Calculated properties

EuPdCd (Pnma, no. 62), (210) slab, Pd-terminated, with Eu beneath by DFT (r2SCAN) → surface energy per unit area 0.78 J/m²